Computed values

According to r²SCAN+rVV10, RbAuTe [Pmma] has a vibrational entropy (50 K) of 40.8 J/(mol K), a vibrational entropy (100 K) of 81.3 J/(mol K), a vibrational entropy (200 K) of 129.3 J/(mol K), a vibrational entropy (298 K) of 158.4 J/(mol K), a vibrational entropy (600 K) of 210.3 J/(mol K) and a vibrational entropy (1000 K) of 248.4 J/(mol K).
According to DFT (r2SCAN), barium indate (Ba2In2O5) [#46] has a vibrational entropy (50 K) of 25.2 J/(mol K), a vibrational entropy (100 K) of 79.2 J/(mol K), a vibrational entropy (200 K) of 175.5 J/(mol K), a vibrational entropy (298 K) of 247.5 J/(mol K), a vibrational entropy (600 K) of 391.5 J/(mol K) and a vibrational entropy (1000 K) of 503.1 J/(mol K).
According to r²SCAN+rVV10, Ba2HOBr [#156] has a vibrational entropy (50 K) of 27.0 J/(mol K), a vibrational entropy (100 K) of 68.0 J/(mol K), a vibrational entropy (200 K) of 126.0 J/(mol K), a vibrational entropy (298 K) of 164.5 J/(mol K), a vibrational entropy (600 K) of 242.0 J/(mol K) and a vibrational entropy (1000 K) of 302.5 J/(mol K).
According to DFT (r2SCAN), MgCu2-type SrAl2 [#227] has a vibrational entropy (50 K) of 7.2 J/(mol K), a vibrational entropy (100 K) of 29.4 J/(mol K), a vibrational entropy (200 K) of 69.6 J/(mol K), a vibrational entropy (298 K) of 96.9 J/(mol K), a vibrational entropy (600 K) of 147.6 J/(mol K) and a vibrational entropy (1000 K) of 185.4 J/(mol K).
At the DFT (r2SCAN) level, Rb3P6N11 [#213] shows a vibrational entropy (50 K) of 38 J/(mol K), a vibrational entropy (100 K) of 100 J/(mol K), a vibrational entropy (200 K) of 216 J/(mol K), a vibrational entropy (298 K) of 320 J/(mol K), a vibrational entropy (600 K) of 572 J/(mol K) and a vibrational entropy (1000 K) of 798 J/(mol K).
According to DFT (r2SCAN), LiBaZr2F11 [I4/m] has a vibrational entropy (50 K) of 27 J/(mol K), a vibrational entropy (100 K) of 92 J/(mol K), a vibrational entropy (200 K) of 232 J/(mol K), a vibrational entropy (298 K) of 348 J/(mol K), a vibrational entropy (600 K) of 585 J/(mol K) and a vibrational entropy (1000 K) of 770 J/(mol K).
According to r²SCAN+rVV10, C8H10K2N2Zn [#15] has a vibrational entropy (50 K) of 55 J/(mol K), a vibrational entropy (100 K) of 150 J/(mol K), a vibrational entropy (200 K) of 315 J/(mol K), a vibrational entropy (298 K) of 442 J/(mol K), a vibrational entropy (600 K) of 704 J/(mol K) and a vibrational entropy (1000 K) of 927 J/(mol K).
At the DFT (r2SCAN) level, Ba2SrSeO6 [Fm-3m] shows a vibrational entropy (50 K) of 24 J/(mol K), a vibrational entropy (100 K) of 77 J/(mol K), a vibrational entropy (200 K) of 169 J/(mol K), a vibrational entropy (298 K) of 242 J/(mol K), a vibrational entropy (600 K) of 396 J/(mol K) and a vibrational entropy (1000 K) of 518 J/(mol K).
According to DFT (r2SCAN), PbTcO3 [Fd-3m] has a vibrational entropy (50 K) of 18.5 J/(mol K), a vibrational entropy (100 K) of 43.0 J/(mol K), a vibrational entropy (200 K) of 89.0 J/(mol K), a vibrational entropy (298 K) of 126.0 J/(mol K), a vibrational entropy (600 K) of 203.5 J/(mol K) and a vibrational entropy (1000 K) of 265.0 J/(mol K).
At the DFT (r2SCAN) level, Al2TeS4 [#87] shows a vibrational entropy (50 K) of 19.6 J/(mol K), a vibrational entropy (100 K) of 60.9 J/(mol K), a vibrational entropy (200 K) of 135.1 J/(mol K), a vibrational entropy (298 K) of 191.8 J/(mol K), a vibrational entropy (600 K) of 304.5 J/(mol K) and a vibrational entropy (1000 K) of 391.3 J/(mol K).
According to DFT (r2SCAN), Ga2AlCrSe6 [#15] has a vibrational entropy (50 K) of 44 J/(mol K), a vibrational entropy (100 K) of 123 J/(mol K), a vibrational entropy (200 K) of 253 J/(mol K), a vibrational entropy (298 K) of 343 J/(mol K), a vibrational entropy (600 K) of 512 J/(mol K) and a vibrational entropy (1000 K) of 638 J/(mol K).
According to DFT (r2SCAN), yttrium palladium borocarbide (YPd2B2C) [#139] has a vibrational entropy (50 K) of 13.2 J/(mol K), a vibrational entropy (100 K) of 44.4 J/(mol K), a vibrational entropy (200 K) of 102.6 J/(mol K), a vibrational entropy (298 K) of 147.0 J/(mol K), a vibrational entropy (600 K) of 237.6 J/(mol K) and a vibrational entropy (1000 K) of 310.2 J/(mol K).
At the DFT (r2SCAN) level, LaCuMgS3 [#11] shows a vibrational entropy (50 K) of 16.8 J/(mol K), a vibrational entropy (100 K) of 58.2 J/(mol K), a vibrational entropy (200 K) of 133.2 J/(mol K), a vibrational entropy (298 K) of 186.6 J/(mol K), a vibrational entropy (600 K) of 286.8 J/(mol K) and a vibrational entropy (1000 K) of 362.4 J/(mol K).
At the r²SCAN+rVV10 level, Sr5Sb3F [#140] shows a vibrational entropy (50 K) of 65.7 J/(mol K), a vibrational entropy (100 K) of 166.5 J/(mol K), a vibrational entropy (200 K) of 301.5 J/(mol K), a vibrational entropy (298 K) of 387.0 J/(mol K), a vibrational entropy (600 K) of 540.9 J/(mol K) and a vibrational entropy (1000 K) of 655.2 J/(mol K).
At the DFT (r2SCAN) level, B2 WMo shows a vibrational entropy (50 K) of 3.4 J/(mol K), a vibrational entropy (100 K) of 16.6 J/(mol K), a vibrational entropy (200 K) of 42.2 J/(mol K), a vibrational entropy (298 K) of 60.2 J/(mol K), a vibrational entropy (600 K) of 93.8 J/(mol K) and a vibrational entropy (1000 K) of 119.0 J/(mol K).
At the DFT (r2SCAN) level, Mg3V2Al18 [Fd-3m] shows a vibrational entropy (50 K) of 21 J/(mol K), a vibrational entropy (100 K) of 122 J/(mol K), a vibrational entropy (200 K) of 366 J/(mol K), a vibrational entropy (298 K) of 557 J/(mol K), a vibrational entropy (600 K) of 934 J/(mol K) and a vibrational entropy (1000 K) of 1221 J/(mol K).
According to DFT (r2SCAN), Cu2CdGeSe2S2 [Fmm2] has a vibrational entropy (50 K) of 41.6 J/(mol K), a vibrational entropy (100 K) of 107.2 J/(mol K), a vibrational entropy (200 K) of 212.0 J/(mol K), a vibrational entropy (298 K) of 284.0 J/(mol K), a vibrational entropy (600 K) of 417.6 J/(mol K) and a vibrational entropy (1000 K) of 518.4 J/(mol K).
According to DFT (r2SCAN), YRhGa [#62] has a vibrational entropy (50 K) of 12.9 J/(mol K), a vibrational entropy (100 K) of 42.0 J/(mol K), a vibrational entropy (200 K) of 85.5 J/(mol K), a vibrational entropy (298 K) of 113.7 J/(mol K), a vibrational entropy (600 K) of 165.0 J/(mol K) and a vibrational entropy (1000 K) of 203.1 J/(mol K).
According to r²SCAN+U, CoSnO3 [R3c] has a vibrational entropy (50 K) of 4.0 J/(mol K), a vibrational entropy (100 K) of 20.0 J/(mol K), a vibrational entropy (200 K) of 59.0 J/(mol K), a vibrational entropy (298 K) of 93.5 J/(mol K), a vibrational entropy (600 K) of 169.0 J/(mol K) and a vibrational entropy (1000 K) of 230.0 J/(mol K).
At the r²SCAN+rVV10 level, AlCl3 [C2/m] shows a vibrational entropy (50 K) of 8.8 J/(mol K), a vibrational entropy (100 K) of 30.4 J/(mol K), a vibrational entropy (200 K) of 74.4 J/(mol K), a vibrational entropy (298 K) of 107.6 J/(mol K), a vibrational entropy (600 K) of 173.2 J/(mol K) and a vibrational entropy (1000 K) of 223.2 J/(mol K). Experimentally, it has a standard entropy of 110.67 J/(mol K) (298 K).
At the DFT (r2SCAN) level, CuZnSnO4 [Imma] shows a vibrational entropy (50 K) of 7.7 J/(mol K), a vibrational entropy (100 K) of 32.9 J/(mol K), a vibrational entropy (200 K) of 88.9 J/(mol K), a vibrational entropy (298 K) of 137.9 J/(mol K), a vibrational entropy (600 K) of 244.3 J/(mol K) and a vibrational entropy (1000 K) of 329.7 J/(mol K).
At the DFT (r2SCAN) level, Heusler Co2FeSi shows a vibrational entropy (50 K) of 2.4 J/(mol K), a vibrational entropy (100 K) of 16.8 J/(mol K), a vibrational entropy (200 K) of 56.8 J/(mol K), a vibrational entropy (298 K) of 89.6 J/(mol K), a vibrational entropy (600 K) of 154.8 J/(mol K) and a vibrational entropy (1000 K) of 204.4 J/(mol K).
At the DFT (r2SCAN) level, Cs2AgF4 [#64] shows a vibrational entropy (50 K) of 46.9 J/(mol K), a vibrational entropy (100 K) of 113.4 J/(mol K), a vibrational entropy (200 K) of 208.6 J/(mol K), a vibrational entropy (298 K) of 271.6 J/(mol K), a vibrational entropy (600 K) of 389.2 J/(mol K) and a vibrational entropy (1000 K) of 477.4 J/(mol K).
According to DFT (r2SCAN), Y5Si4 [#62] has a vibrational entropy (50 K) of 23.4 J/(mol K), a vibrational entropy (100 K) of 88.2 J/(mol K), a vibrational entropy (200 K) of 202.5 J/(mol K), a vibrational entropy (298 K) of 283.5 J/(mol K), a vibrational entropy (600 K) of 433.8 J/(mol K) and a vibrational entropy (1000 K) of 547.2 J/(mol K).
At the r²SCAN+U level, Ba2FeSbO6 [#225] shows a vibrational entropy (50 K) of 13 J/(mol K), a vibrational entropy (100 K) of 56 J/(mol K), a vibrational entropy (200 K) of 149 J/(mol K), a vibrational entropy (298 K) of 224 J/(mol K), a vibrational entropy (600 K) of 380 J/(mol K) and a vibrational entropy (1000 K) of 503 J/(mol K).
At the r²SCAN+U level, RbMnF4·H2O [#15] shows a vibrational entropy (50 K) of 27.0 J/(mol K), a vibrational entropy (100 K) of 72.9 J/(mol K), a vibrational entropy (200 K) of 151.2 J/(mol K), a vibrational entropy (298 K) of 212.4 J/(mol K), a vibrational entropy (600 K) of 336.6 J/(mol K) and a vibrational entropy (1000 K) of 437.4 J/(mol K).
According to r²SCAN+rVV10, Ag2SnTeS2 [#36] has a vibrational entropy (50 K) of 63.0 J/(mol K), a vibrational entropy (100 K) of 123.0 J/(mol K), a vibrational entropy (200 K) of 206.4 J/(mol K), a vibrational entropy (298 K) of 261.6 J/(mol K), a vibrational entropy (600 K) of 363.0 J/(mol K) and a vibrational entropy (1000 K) of 438.6 J/(mol K).
According to DFT (r2SCAN), AgVAsO6 [#15] has a vibrational entropy (50 K) of 11.7 J/(mol K), a vibrational entropy (100 K) of 39.6 J/(mol K), a vibrational entropy (200 K) of 102.6 J/(mol K), a vibrational entropy (298 K) of 160.2 J/(mol K), a vibrational entropy (600 K) of 290.7 J/(mol K) and a vibrational entropy (1000 K) of 399.6 J/(mol K).
At the DFT (r2SCAN) level, barium titanate (BaTiO3) [#15] shows a vibrational entropy (50 K) of 11.5 J/(mol K), a vibrational entropy (100 K) of 35.5 J/(mol K), a vibrational entropy (200 K) of 80.0 J/(mol K), a vibrational entropy (298 K) of 116.5 J/(mol K), a vibrational entropy (600 K) of 192.5 J/(mol K) and a vibrational entropy (1000 K) of 253.5 J/(mol K). In experiments on BaTiO3 (P4mm), the standard entropy is 107.9 J/(mol K) (298 K).
At the DFT (r2SCAN) level, LaCu7O12 [Im-3] shows a vibrational entropy (50 K) of 12 J/(mol K), a vibrational entropy (100 K) of 64 J/(mol K), a vibrational entropy (200 K) of 208 J/(mol K), a vibrational entropy (298 K) of 344 J/(mol K), a vibrational entropy (600 K) of 644 J/(mol K) and a vibrational entropy (1000 K) of 886 J/(mol K).
At the DFT (r2SCAN) level, ZrPdGe [Pnma] shows a vibrational entropy (50 K) of 7.5 J/(mol K), a vibrational entropy (100 K) of 30.9 J/(mol K), a vibrational entropy (200 K) of 71.1 J/(mol K), a vibrational entropy (298 K) of 98.4 J/(mol K), a vibrational entropy (600 K) of 149.1 J/(mol K) and a vibrational entropy (1000 K) of 187.2 J/(mol K).
At the DFT (r2SCAN) level, Cs2H2P2O7 [#15] shows a vibrational entropy (50 K) of 55 J/(mol K), a vibrational entropy (100 K) of 120 J/(mol K), a vibrational entropy (200 K) of 214 J/(mol K), a vibrational entropy (298 K) of 286 J/(mol K), a vibrational entropy (600 K) of 447 J/(mol K) and a vibrational entropy (1000 K) of 589 J/(mol K).